Calculated properties

Nb2CN in P4/mmm; GGA-PBEsol; volume of the conventional unit cell (4 atoms): 42.97 Å³
BaCd26S27 in Fm-3m; r²SCANh; volume of the conventional unit cell: 4450 Å³; number of formula units Z: 4
ScMnGa5 in P4/mmm; r2SCAN meta-GGA; volume of the conventional unit cell: 117.5 Å³; number of atoms in the cell: 7
magnesium sulfide (MgS) in P4_2/mnm; mBEEF; volume of the conventional unit cell (8 atoms): 187.8 Å³; volume per atom: 23.47 Å³
bcc gold; WC; volume of the conventional unit cell (2 atoms): 34.17 Å³; volume per atom: 17.08 Å³
ScCo3B2 in P6/mmm; SevenNet-0 (machine-learned potential); volume of the conventional unit cell (Z = 1): 61.75 Å³
HfIr2 in Cmmm; r²SCAN+rVV10; volume of the conventional unit cell: 189.7 Å³; number of atoms in the cell: 12
FePd4 in I4/m; MEAM (force field); volume of the conventional unit cell (10 atoms): 143.5 Å³; volume per atom: 14.35 Å³
TiTa14W in Cmmm; r2SCAN meta-GGA; volume of the conventional unit cell: 570.2 Å³; number of formula units Z: 2
cubic barium metaplumbate; GGA-PBEsol; volume of the conventional unit cell (5 atoms): 79.15 Å³; volume per atom: 15.83 Å³
LiYCo4 in F-43m; r2SCAN meta-GGA; volume of the conventional unit cell: 336.5 Å³; number of formula units Z: 4
Hf2MoVN2 in Pm; GGA-PBEsol; volume of the conventional unit cell (Z = 1): 77.11 Å³
RbKTiCl6 in F-43m; PET-MAD-S 1.6 (machine-learned potential); volume of the conventional unit cell (Z = 4): 975.9 Å³
tellurium dioxide (TeO2) in P-42_1m; r²SCAN+rVV10; volume of the conventional unit cell (Z = 2): 101.4 Å³; volume per atom: 16.90 Å³
Y2Ir2In in Immm; PET-OMAD-S (machine-learned potential); volume of the conventional unit cell (Z = 2): 209.8 Å³
Ru2CuAl4 in R-3m; SevenNet-0 (machine-learned potential); volume of the conventional unit cell (hexagonal axes, 21 atoms): 294.3 Å³; volume per atom: 14.01 Å³
SnSb32O47 in P1; r²SCANh; volume of the conventional unit cell: 1441 Å³; number of formula units Z: 1
SrRuO3 in P21/m; rSCAN; volume of the conventional unit cell: 125.5 Å³; number of formula units Z: 2
FeCo4Ni in P3m1; SevenNet-l3i5 (machine-learned potential); volume of the conventional unit cell: 63.48 Å³; number of atoms in the cell: 6
Ti2NiAl3 in P6_3/mmc; HSE06 hybrid DFT (remark: doubtful); volume of the conventional unit cell (12 atoms): 177.9 Å³
Rb2CaZnF6 in P4/mmm; PET-MAD-S 1.6+D3(BJ) (machine-learned potential); volume of the conventional unit cell: 156.0 Å³; number of atoms in the cell: 10
Zn3Be4O7 in P2_1; r2SCAN meta-GGA; volume of the conventional unit cell (Z = 2): 242.2 Å³
corundum-type In2O3 in R-3c; GGA-PBEsol; volume of the conventional unit cell (hexagonal axes): 383.7 Å³; number of formula units Z: 6; volume per atom: 12.79 Å³
SiGe in P-3m1; Tersoff (force field); volume of the conventional unit cell: 170.2 Å³; number of formula units Z: 4